First-principles data

compound, symmetry, system, theory, remark, surface energy [J/m²]
Sc3Rh2Pt, P4/mmm, "(110) surface, 9.1 Å film", HSE, doubtful: it includes the strain energy of another functional's geometry, 1.55